Computed values

Task: estimate the the study of a defect (r2SCAN+rVV10, against HSE06's band edges) result for Ni on Ga's site in Ga7Te10 (space group R32).
Answer: defect formation energy for a midgap Fermi level, minimized over the allowed atomic chemical potentials 0.99 eV

Q: What does the study of a defect (r2SCAN+rVV10, against HSE06's band edges, with one trapped carrier's self-interaction removed) give for Cu on Zn's site in Cd2Zn2TeSe3 (space group C2)?
A: The defect formation energy for a midgap Fermi level, minimized over the allowed atomic chemical potentials is 0.40 eV and the defect formation energy at mid-gap on the lowest-energy site under the most favorable growth conditions is 0.40 eV.

Task: estimate the the study of a defect (r2SCAN, against HSE06's band edges) result for an Ag-on-Zn substitution (AgZn) in O4SiZn2 (space group R-3).
Answer: defect formation energy for a midgap Fermi level, minimized over the allowed atomic chemical potentials 1.97 eV

Task: estimate the the study of a defect (r2SCAN+rVV10, against HSE06's band edges) result for Pd on Ag's site in AgCdBeAlS4 (space group I-4).
Answer: defect formation energy for a midgap Fermi level, minimized over the allowed atomic chemical potentials 0.98 eV

Task: estimate the the study of a defect (r2SCAN, against HSE06's band edges) result for an O monovacancy (VO) in ordered LaGa0.5Al0.5O3 (space group R-3).
Answer: defect formation energy for a midgap Fermi level, minimized over the allowed atomic chemical potentials 1.26 eV

Task: estimate the the study of a defect (r2SCAN+rVV10, against HSE06's band edges) result for C on N's site in HfZrN2IBr (space group Pm).
Answer: defect formation energy for a midgap Fermi level, minimized over the allowed atomic chemical potentials 1.82 eV

Q: What does the study of a defect (r2SCAN, against HSE06's band edges, with one trapped carrier's self-interaction removed) give for a F interstitial defect (F_i) in AlBeGaO4 (space group Pnma)?
A: The defect formation energy for a midgap Fermi level, minimized over the allowed atomic chemical potentials is 3.72 eV and the F_i formation energy (EF at midgap, elemental F reference) is 0.78 eV.

Q: What does the study of a defect (r2SCAN+rVV10, against HSE06's band edges, with one trapped carrier's self-interaction removed) give for a N-on-O substitution (NO) in O2SeY2 (space group P-3m1)?
A: The defect formation energy for a midgap Fermi level, minimized over the allowed atomic chemical potentials is 0.23 eV.

Task: estimate the the study of a defect (r2SCAN+rVV10, against HSE06's band edges, with one trapped carrier's self-interaction removed) result for a P-on-S substitution (PS) in ordered CdSe0.25S0.75 (space group Pmn21).
Answer: defect formation energy for a midgap Fermi level, minimized over the allowed atomic chemical potentials 1.12 eV

Q: What does the study of a defect (r2SCAN+rVV10, against HSE06's band edges) give for a H interstitial defect (H_i) in AgLaOTe (space group P4/nmm)?
A: The defect formation energy for a midgap Fermi level, minimized over the allowed atomic chemical potentials is 1.82 eV and the ΔE_form(H_i, q = +1) at the VBM is 1.01 eV.

Task: estimate the the study of a defect (r2SCAN, against HSE06's band edges) result for a Ge-on-As substitution (GeAs) in As4BeCdSi2 (space group I-4).
Answer: defect formation energy for a midgap Fermi level, minimized over the allowed atomic chemical potentials 0.71 eV